DFT results

SevenNet-l3i5 (machine-learned potential) run on BaInAlO₄ (space group I4mm) finished: volume of the conventional unit cell = 191.6 Å³, number of formula units Z = 2, volume per atom = 13.68 Å³
PBEsol run on SnPbTi₂O₆ (space group I4mm) finished: volume of the conventional unit cell (Z = 2) = 260.1 Å³
MACE-MPA-0 (machine-learned potential) run on V₁₂Ga₂NiPd (space group Fm3̄) finished: volume of the conventional unit cell (64 atoms) = 857.3 Å³, volume per atom = 13.39 Å³
r2SCAN run on niobium(III) nitride (NbN) (space group I4₁md) finished: volume of the conventional unit cell (Z = 4) = 86.96 Å³, volume per atom = 10.87 Å³